compound; symmetry; method; total spin moment per formula unit [μB]
wolframite-type MoMnO4; -; r2SCAN meta-GGA; 0.00
AgCoScCl6; P-31c; r²SCAN+U; 0.00